{"compound": "CaCu3Ni4O12", "space_group": "Im-3", "method": "hybrid DFT (HSE06)", "theoretical energy gap for one spin direction [eV]": 2.58}
{"compound": "rhombohedral Mn2Rb3I8", "space_group": "R-3m", "method": "hybrid DFT (HSE06)", "theoretical energy gap for one spin direction [eV]": 4.37}